Calculated properties

- BaAg2S2 (P-3m1): HSE06 hybrid DFT unit cell volume (Z = 1) 120.8 Å³
- Ag2CuSn9 (C2/m): DFT (PBEsol) cell volume (Z = 2) 579.2 Å³
- tetragonal BaSr2Pb3O9 (barium strontium lead oxide) (P4/mmm, #123): r2SCAN meta-GGA volume of the unit cell (Z = 1) 231.6 Å³
- orthorhombic Y2Mo3O12 (Pbcn, #60): r²SCAN+U cell volume (Z = 4) 1421 Å³
- hexagonal Ba-Au-Ga compound BaAu3Ga2 (P6/mmm, #191): PET-OMat-S (machine-learned potential) volume of the unit cell (6 atoms) 135.1 Å³
- rhombohedral HfSe2 (hafnium selenide) (R-3m, #166): rev-vdW-DF2 unit-cell volume (hexagonal axes, 9 atoms) 230.1 Å³
- rhombohedral NaRuBiSbO6 (R3, #146): DFT (PBEsol) volume of the conventional unit cell (hexagonal axes, 30 atoms) 394.9 Å³
- trigonal Ga3Al3N5P (P3m1, #156): DFT (PBE) unit-cell volume 149.6 Å³, number of atoms in the cell 12